DFT results

crystal, functional, remark, conduction band discontinuity ΔE_c (positive if higher in Ge) [eV]
"AlGaAs (56.25% Al)/Ge, coherently strained to (110)-oriented GaAs", HSE06 + SOC, this method failed a lab check: barrier for electrons, -0.282